Computed values

1. AlAuTe₂ (#84), interstitial hydrogen: DD-RSH-CAM transition level ε(0/+) measured from the VBM 1.55 eV, transition level ε(0/+) measured down from the CBM 1.26 eV, transition level ε(-/0) measured from the VBM 1.56 eV, transition level ε(-/0) measured down from the CBM 1.25 eV
2. MgCd7O8 (P3m1): r2SCAN meta-GGA modulus of rigidity (G) 19.0 GPa, E 53.8 GPa, Poisson's coefficient ν 0.42, crystallographic density Dx 6.23 g/cc, bulk modulus 104 GPa, AU 0.19
3. γ-BeNa₂F₄: r2SCAN meta-GGA Na-projected mean phonon frequency 205 cm-1, Be-projected mean phonon frequency 720 cm-1, F-projected mean phonon frequency 297 cm-1
4. SnRbSeS₂ (#2): r2SCAN+rVV10 computed band gap 1.54 eV
5. BaMgAgGa (R3m): GGA-PBEsol density of states within about 0.2 eV of the Fermi energy 0.637 states/eV per atom, mean carrier speed at the Fermi energy 3.492 10⁵ m/s
6. AlSbSe3 (C2/m): r2SCAN+D3(BJ) lowest zone-centre optic mode frequency (negative when imaginary) 33.51 cm-1
7. K2FeGeTe4 (I-42m): HSE06 hybrid DFT (remark: doubtful: the cell isn't fully relaxed) formation enthalpy -0.64 eV per atom
8. C₂₄H₃₂N₁₀O₁₀Zn (#2): r2SCAN+rVV10 average atomic basin volume of zinc from Bader analysis 9.4 Å^3, average atomic basin volume of carbon from Bader analysis 9.2 Å^3, average atomic basin volume of oxygen from Bader analysis 17.9 Å^3, average atomic basin volume of nitrogen from Bader analysis 14.0 Å^3, average atomic basin volume of hydrogen from Bader analysis 4.1 Å^3
9. Ta3Mo5 (Imm2): r2SCAN meta-GGA volume per atom 16.4 Å^3/atom
10. Nb₅SrSe₈ (#12): HSE06 hybrid DFT computed band gap 0.00 eV
11. CoP₄O₁₂ (#2): r2SCAN+U shifted to the HSE06 gap refractive index at 47° from [001] at a wavelength of 589 nm 1.71, index of refraction at 589 nm along a principal axis tilted 45° from b 1.80, refractive index at 45° from [001] at a wavelength of 589 nm 3.01
12. SnAg₂STe₂ (#156): MACE-MPA-0 (machine-learned potential) (remark: without LO-TO splitting) top zone-centre optical mode 181 cm-1